## tetragonal Si7C (I-42m)
PBEsol results
unit cell volume (Z = 2): 272.8 Å³
volume per atom: 17.05 Å³

## A15 Mo3Si (Pm-3n)
PET-OMAD-S (machine-learned potential) results
unit cell volume: 114.8 Å³
number of formula units Z: 2
volume per atom: 14.35 Å³